{"formula": "Ni₃Al₄ in which zinc replaces 10 of 24 nickel atoms", "xc": "r2SCAN", "remark": "it fails the test of stability", "relative volume change upon formation from the pure elements [%]": -1.65, "heat of formation (ΔH_form) [eV/atom]": -0.325, "E(compound) − E(competing phases) [eV/atom]": 0.082}
{"formula": "Ti4AlN4", "sg": "I4/m", "xc": "PBEsol+DMFT", "electronic specific-heat coefficient γ [mJ/(mol K²)]": 10.314}
{"formula": "monoclinic Y₄GaSeS₂", "sg": "P2/m", "xc": "r2SCAN", "formation energy relative to the convex hull [meV/atom]": 36, "cohesive energy of the solid [eV atom⁻¹]": 5.31, "D(EF) [per eV per atom]": 0.38, "bare Sommerfeld coefficient [mJ/(mol K²)]": 7.12, "mass density [g cm⁻³]": 5.11}
{"formula": "Y6FeSe2", "sg": "P-62m", "xc": "r2SCAN", "formation energy relative to the convex hull [meV/atom]": 153, "cohesive energy of the solid [eV atom⁻¹]": 4.57, "D(EF) [per eV per atom]": 0.61, "bare Sommerfeld coefficient [mJ/(mol K²)]": 13.05, "mass density [g cm⁻³]": 5.50}
{"formula": "hexagonal ZrRu₆P₄", "sg": "P6̄m2", "xc": "r2SCAN", "formation energy relative to the convex hull [meV/atom]": 12, "cohesive energy of the solid [eV atom⁻¹]": 5.96, "D(EF) [per eV per atom]": 0.36, "bare Sommerfeld coefficient [mJ/(mol K²)]": 9.3, "mass density [g cm⁻³]": 9.08}
{"formula": "orthorhombic WIr₂Zn₂", "sg": "Cmmm", "xc": "r2SCAN", "formation energy relative to the convex hull [meV/atom]": 61, "cohesive energy of the solid [eV atom⁻¹]": 5.28, "D(EF) [per eV per atom]": 0.39, "bare Sommerfeld coefficient [mJ/(mol K²)]": 4.60, "mass density [g cm⁻³]": 15.61, "heat of formation with spin-orbit effects included [eV atom⁻¹]": -0.235}
{"formula": "perovskite YRuO₃", "case": "(010) in-plane biaxial strain of +2.4%", "xc": "PBEsol+DMFT", "electronic specific-heat coefficient γ [mJ/(mol K²)]": 50.35}
{"formula": "Mg2Zr3Pd3", "sg": "P63/mcm", "xc": "r2SCAN", "formation energy relative to the convex hull [meV/atom]": 2, "cohesive energy of the solid [eV atom⁻¹]": 4.66, "D(EF) [per eV per atom]": 1.02, "bare Sommerfeld coefficient [mJ/(mol K²)]": 19.12, "mass density [g cm⁻³]": 7.07}